First-principles data

- K2Ni3S4 (#70), electrons: HSE06+SOC thermoelectric power at 300 K and a carrier density of 1e+18 cm⁻³ -658 μV K⁻¹, thermoelectric power at 300 K and a carrier density of 1e+19 cm⁻³ -460 μV K⁻¹, thermoelectric power at 300 K and a carrier density of 1e+20 cm⁻³ -267 μV K⁻¹, thermoelectric power at 300 K and a carrier density of 1e+21 cm⁻³ -96 μV K⁻¹
- AgOCN (#11), holes: HSE06+SOC thermoelectric power at 300 K and a carrier density of 1e+18 cm⁻³ 641 μV K⁻¹, thermoelectric power at 300 K and a carrier density of 1e+19 cm⁻³ 443 μV K⁻¹, thermoelectric power at 300 K and a carrier density of 1e+20 cm⁻³ 249 μV K⁻¹, thermoelectric power at 300 K and a carrier density of 1e+21 cm⁻³ 85 μV K⁻¹
- KAuS (#63), holes: r²SCAN+SOC thermoelectric power at 300 K and a carrier density of 1e+18 cm⁻³ 536 μV K⁻¹, thermoelectric power at 300 K and a carrier density of 1e+19 cm⁻³ 342 μV K⁻¹, thermoelectric power at 300 K and a carrier density of 1e+20 cm⁻³ 178 μV K⁻¹, thermoelectric power at 300 K and a carrier density of 1e+21 cm⁻³ 86 μV K⁻¹
- CaMoO4 (#141), holes: r²SCAN+SOC (remark: The holes are so heavy that they may hop rather than move in bands, which the calculation assumes) thermoelectric power at 300 K and a carrier density of 1e+18 cm⁻³ 788 μV K⁻¹, thermoelectric power at 300 K and a carrier density of 1e+19 cm⁻³ 590 μV K⁻¹, thermoelectric power at 300 K and a carrier density of 1e+20 cm⁻³ 392 μV K⁻¹, thermoelectric power at 300 K and a carrier density of 1e+21 cm⁻³ 201 μV K⁻¹
- matlockite (PbClF) (#129), electrons: HSE06+SOC thermoelectric power at 300 K and a carrier density of 1e+18 cm⁻³ -408 μV K⁻¹, thermoelectric power at 300 K and a carrier density of 1e+19 cm⁻³ -217 μV K⁻¹, thermoelectric power at 300 K and a carrier density of 1e+20 cm⁻³ -72 μV K⁻¹, thermoelectric power at 300 K and a carrier density of 1e+21 cm⁻³ -64 μV K⁻¹
- BeGeAsP (#9), electrons: HSE06+SOC thermoelectric power at 300 K and a carrier density of 1e+18 cm⁻³ -424 μV K⁻¹, thermoelectric power at 300 K and a carrier density of 1e+19 cm⁻³ -235 μV K⁻¹, thermoelectric power at 300 K and a carrier density of 1e+20 cm⁻³ -92 μV K⁻¹, thermoelectric power at 300 K and a carrier density of 1e+21 cm⁻³ -35 μV K⁻¹
- ZnSnP14 (#62), electrons: r²SCAN+SOC thermoelectric power at 300 K and a carrier density of 1e+18 cm⁻³ -623 μV K⁻¹, thermoelectric power at 300 K and a carrier density of 1e+19 cm⁻³ -425 μV K⁻¹, thermoelectric power at 300 K and a carrier density of 1e+20 cm⁻³ -228 μV K⁻¹, thermoelectric power at 300 K and a carrier density of 1e+21 cm⁻³ -59 μV K⁻¹
- SrGa2S4 (#66), holes: HSE06+SOC thermoelectric power at 300 K and a carrier density of 1e+18 cm⁻³ 625 μV K⁻¹, thermoelectric power at 300 K and a carrier density of 1e+19 cm⁻³ 427 μV K⁻¹, thermoelectric power at 300 K and a carrier density of 1e+20 cm⁻³ 235 μV K⁻¹, thermoelectric power at 300 K and a carrier density of 1e+21 cm⁻³ 70 μV K⁻¹
- BiRe2O6 (#15), holes: HSE06+SOC thermoelectric power at 300 K and a carrier density of 1e+18 cm⁻³ -11 μV K⁻¹, thermoelectric power at 300 K and a carrier density of 1e+19 cm⁻³ -11 μV K⁻¹, thermoelectric power at 300 K and a carrier density of 1e+20 cm⁻³ -11 μV K⁻¹, thermoelectric power at 300 K and a carrier density of 1e+21 cm⁻³ -14 μV K⁻¹
- Ba3P3N7 (P2/c), electrons: HSE06+SOC thermoelectric power at 300 K and a carrier density of 1e+18 cm⁻³ -656 μV K⁻¹, thermoelectric power at 300 K and a carrier density of 1e+19 cm⁻³ -458 μV K⁻¹, thermoelectric power at 300 K and a carrier density of 1e+20 cm⁻³ -262 μV K⁻¹, thermoelectric power at 300 K and a carrier density of 1e+21 cm⁻³ -84 μV K⁻¹
- GeSb4S7 (#11), holes: r²SCAN+SOC (remark: The undoped crystal's own electrons and holes change the coefficient by 10 μV/K or more up to 10¹⁸ per cm³ at 900 K, and the second set's often at heavier doping and lower temperature too. Those values hang on the gap, and on giving electrons and holes the same relaxation time. r2SCAN usually makes a gap too narrow. HSE06 gives these bands a gap of 1.58 eV) thermoelectric power at 300 K and a carrier density of 1e+18 cm⁻³ 553 μV K⁻¹, thermoelectric power at 300 K and a carrier density of 1e+19 cm⁻³ 356 μV K⁻¹, thermoelectric power at 300 K and a carrier density of 1e+20 cm⁻³ 169 μV K⁻¹, thermoelectric power at 300 K and a carrier density of 1e+21 cm⁻³ 48 μV K⁻¹
- HfTi2Ni4As4 (#6), holes: r²SCAN+SOC (remark: The undoped crystal's own electrons and holes change the coefficient by 10 μV/K or more up to 10²⁰ per cm³ at 300 K, up to 10²¹ at 600 K and up to 10²¹ at 900 K, and the second set's often at heavier doping and lower temperature too. Those values, of which some even have their sign reversed, hang on the overlap, and on giving electrons and holes the same relaxation time. r2SCAN can close a real gap. HSE06 gives these bands no gap) thermoelectric power at 300 K and a carrier density of 1e+18 cm⁻³ -4 μV K⁻¹, thermoelectric power at 300 K and a carrier density of 1e+19 cm⁻³ -3 μV K⁻¹, thermoelectric power at 300 K and a carrier density of 1e+20 cm⁻³ 2 μV K⁻¹, thermoelectric power at 300 K and a carrier density of 1e+21 cm⁻³ 27 μV K⁻¹
- AlNbO4 (Pbcn), electrons: HSE06+SOC thermoelectric power at 300 K and a carrier density of 1e+18 cm⁻³ -605 μV K⁻¹, thermoelectric power at 300 K and a carrier density of 1e+19 cm⁻³ -408 μV K⁻¹, thermoelectric power at 300 K and a carrier density of 1e+20 cm⁻³ -218 μV K⁻¹, thermoelectric power at 300 K and a carrier density of 1e+21 cm⁻³ -69 μV K⁻¹
- Ge3TeSe2 (#11), electrons: r²SCAN+SOC (remark: The undoped crystal's own electrons and holes change the coefficient by 10 μV/K or more up to 10¹⁸ per cm³ at 300 K, up to 10¹⁹ at 600 K and up to 10²⁰ at 900 K, and the second set's often at heavier doping and lower temperature too. Those values hang on the gap, and on giving electrons and holes the same relaxation time. r2SCAN usually makes a gap too narrow. HSE06 gives these bands a gap of 0.42 eV) thermoelectric power at 300 K and a carrier density of 1e+18 cm⁻³ -398 μV K⁻¹, thermoelectric power at 300 K and a carrier density of 1e+19 cm⁻³ -219 μV K⁻¹, thermoelectric power at 300 K and a carrier density of 1e+20 cm⁻³ -72 μV K⁻¹, thermoelectric power at 300 K and a carrier density of 1e+21 cm⁻³ -55 μV K⁻¹
- Ag2MgSnSe4 (I-4), electrons: r²SCAN+SOC (remark: The undoped crystal's own electrons and holes change the coefficient by 10 μV/K or more up to 10¹⁸ per cm³ at 900 K, and the second set's often at heavier doping and lower temperature too. Those values hang on the gap, and on giving electrons and holes the same relaxation time. r2SCAN usually makes a gap too narrow. HSE06 gives these bands a gap of 1.27 eV) thermoelectric power at 300 K and a carrier density of 1e+18 cm⁻³ -232 μV K⁻¹, thermoelectric power at 300 K and a carrier density of 1e+19 cm⁻³ -84 μV K⁻¹, thermoelectric power at 300 K and a carrier density of 1e+20 cm⁻³ -25 μV K⁻¹
- CsCeCuS3 (Cmcm), holes: HSE06+SOC thermoelectric power at 300 K and a carrier density of 1e+18 cm⁻³ 581 μV K⁻¹, thermoelectric power at 300 K and a carrier density of 1e+19 cm⁻³ 384 μV K⁻¹, thermoelectric power at 300 K and a carrier density of 1e+20 cm⁻³ 193 μV K⁻¹, thermoelectric power at 300 K and a carrier density of 1e+21 cm⁻³ 76 μV K⁻¹